low quartz (silica), complex formed by Si-site Ga and Si-site Al (Ga_Si–Al_Si)
functional: PBE0
binding energy (positive if they attract) (Al_Si(0) + Ga_Si(0) → Al_Si–Ga_Si(0)): 0.59 eV
binding energy (positive if they attract) (Al_Si(-1) + Ga_Si(0) → Al_Si–Ga_Si(-1)): 0.71 eV
binding energy (positive if they attract) (Al_Si(-1) + Ga_Si(-1) → Al_Si–Ga_Si(-2)): -1.30 eV

Ba4CoOs2O12 (space group R-3m)
functional: r2SCAN+U
site moments (Co): 2.64 μB
site moments (Os): -0.42 μB

Rh5Ti2Si (space group Pbam)
functional: r2SCAN
states at the Fermi level per eV per atom of its element (Ti 3d): 0.21
states at the Fermi level per eV per atom of its element (Rh 4d): 0.53
states at the Fermi level per eV per atom of its element (Si 3p): 0.095

Nb4Mn (space group I4/m)
functional: HSE06
bulk modulus: 194 GPa

Pt2TaSc (space group Amm2)
functional: r2SCAN
reflectance (450 nm): 47 %
reflectance (550 nm): 53 %
reflectance (633 nm): 54 %
reflectance (650 nm): 54 %

Ag2RuCa8 (space group Cm)
functional: r2SCAN
electrons per atom (filled shells, Ru 4d): 8.5
band centre from the Fermi level (filled shells, Ru 4d): -1.24 eV
electrons per atom (filled shells, Ag 4d): 9.9
band centre from the Fermi level (filled shells, Ag 4d): -5.04 eV

YbPb3 (space group Pm-3m), (111) surface, 5.6 Å film
functional: HSE06
work function: 3.49 eV

RbCoRhCl6 (space group C2)
functional: r2SCAN+U+rVV10
nearest neighbours (Rh–Cl): 2.35 Å
nearest neighbours (Co–Cl): 2.44 Å
nearest neighbours (Rb–Cl): 3.22 Å

Mg7In4Sn (space group P-3m1)
functional: r2SCAN
colour CIELAB (L*): 92
colour CIELAB (a*): 2
colour CIELAB (b*): -2
colour CIELAB (C*): 3

Nb3HfO6(21-34) surface (space group R-3), Nb3HfO6-terminated, with Nb3HfO6 beneath, from the bulk band edges
functional: HSE06
surface ionization energy: 4.51 eV

BiO2 (space group C2/c), electrons
functional: HSE06 + spin-orbit coupling
highest power factor over relaxation time (300 K): 7.9 ×10¹⁰ W/(m K² s)
highest power factor over relaxation time (600 K): 19 ×10¹⁰ W/(m K² s)
highest power factor over relaxation time (900 K): 30 ×10¹⁰ W/(m K² s)

RuNaK2F6 (space group P21/c)
functional: r2SCAN
hole mass (at 3° from the normal to the ab plane): 13 m_e
hole mass (across that direction): 28 m_e

ZnPtMo (space group P4mm)
functional: PBEsol
lowest optical phonon at the zone centre (negative if imaginary): 70.76 cm⁻¹
resistivity from phonons at 300 K (in the basal plane): 23.39 μΩ cm
resistivity from phonons at 300 K (along c): 30.65 μΩ cm
electron-phonon coupling constant λ: 0.600
electrons' mean free path at 300 K: 6.153 nm

CuUCl6 (space group C2/m)
functional: r2SCAN+rVV10
electron mass within layers: 1.2 m_e
electron density of states mass: 3.3 m_e
effective density of conduction states at 300 K: 1.5e+20 per cm³
distance to the next conduction band of its spin: 0.09 eV
distance to the conduction bottom of the other spin: 0.49 eV
hole mass: 2.0 m_e

TiMnS4 (space group P2/m)
functional: r2SCAN+rVV10
hole mass (at 3° from a): 0.17 m_e
hole mass (along b): 0.31 m_e
hole mass (at 3° from the normal to the ab plane): 5.1 m_e

AlInO3 (space group R3c), -3% biaxial strain in the (10-10) plane
functional: PBEsol
remark: without LO-TO splitting
top optical phonon: 724 cm⁻¹